r²SCAN predicts that Al2CS [#115] has an atomic volume of 15.2 Å³/atom.